DFT results

| formula | space group | theory | result |
|---|---|---|---|
| YZrGe | I4/mmm, no. 139 | r2SCAN+rVV10 | volume of the unit cell (Z = 4) 272.8 Å³ |
| Cu2Ga2Sn | P-3m1, no. 164 | HSE06 | cell volume 88.73 Å³; number of formula units Z 1 |
| Zr6TiGeO16 | C2, no. 5 | rigid-ion Morse (force field) | conventional cell volume 546.1 Å³; number of formula units Z 2; volume per atom 11.38 Å³ |
| MnNi2Al4 | R-3m, no. 166 | PBEsol | cell volume (hexagonal axes) 276.3 Å³; number of formula units Z 3; volume per atom 13.16 Å³ |